First-principles data

Within r2SCAN+SOC, monoclinic CoFe₇ (P2/m) is found to have a spin magnetisation of 2.54 T.